Computed values

SevenNet-l3i5 (machine-learned potential) gives tetragonal SrFeNO2 (P4/mmm) a cell volume (Z = 1) of 59.53 Å³.